Within r2SCAN, a substitutional indium impurity at the tin site (site 3 of 3) in monoclinic AuCu₇Sn₈ (P2/m, no. 10) (1/16 substitution) is found to have an energy of substitution of -0.16 eV.

A substitutional mercury impurity at the aluminum site in hexagonal YCu₂Al₃ (P6/mmm, no. 191) (1/18 substitution) was studied in PET-MAD-S 1.6 (machine-learned potential), where its energy of substitution equals 0.77 eV.

Within LDA, a substitutional phosphorus impurity at the carbon site in tetragonal Al₂CS (P4̄m2, no. 115) (1/8 substitution) (remark: doubtful: it includes the strain energy of another functional's geometry) is found to have an energy of substitution of -0.88 eV.

A substitutional antimony impurity at the bismuth site in rhombohedral Mg₂ScBiO₆ (R3, no. 146) (1/4 substitution) was studied in mBEEF (remark: doubtful: it includes the strain energy of another functional's geometry), where its energy of substitution equals -2.66 eV.

Within optB88-vdW, a substitutional phosphorus impurity at the nitrogen site (next to 2 Hf, 3 Sc and 1 Zr) in rhombohedral ordered ScHf₀.₇₅Zr₀.₂₅N₂ (R3̄m, no. 166) (1/16 substitution) (remark: doubtful: it includes the strain energy of another functional's geometry) is found to have an energy of substitution of 4.08 eV.

A substitutional lithium impurity at the cadmium site (next to 4 Se) in monoclinic ordered Mg₀.₂Cd₀.₈S₀.₆Se₀.₄ (Cm, no. 8) (1/12 substitution) was studied in SevenNet-l3i5 (machine-learned potential), where its energy of substitution equals -0.40 eV.

Within r²SCAN+D3(BJ)-ATM, a substitutional sulfur impurity at the selenium site (next to 4 La and 1 Se) in monoclinic LaSe₂ (lanthanum diselenide) (C2/m, no. 12) (1/16 substitution) (remark: doubtful: it includes the strain energy of another functional's geometry) is found to have an energy of substitution of -0.37 eV.

Within MACE-MPA-0 (machine-learned potential), a substitutional molybdenum impurity at the chromium site in cubic WCr₄Ga (F4̄3m, no. 216) (1/16 substitution) is found to have an energy of substitution of 0.78 eV.

A substitutional copper impurity at the zinc site in orthorhombic BeZnS₂ (Pna2₁, no. 33) (1/8 substitution) was studied in MACE-MPA-0 (machine-learned potential), where its energy of substitution equals 1.38 eV.

Hf substituting for Cd in Ag2CdSiS4 (Pmn21) (1 in 4) was studied in HSE06 (remark: doubtful: it includes the strain energy of another functional's geometry), where its energy of substitution equals 0.93 eV.

Within PBEsol, a substitutional scandium impurity at the magnesium site in AlB2-type magnesium diboride (1/24 substitution) is found to have an energy of substitution of -2.21 eV.

Within PET-OMat-S (machine-learned potential), a substitutional chromium impurity at the niobium site in cubic Nb₂MoCo (Fm3̄m, no. 225) (1/16 substitution) is found to have an energy of substitution of 0.78 eV.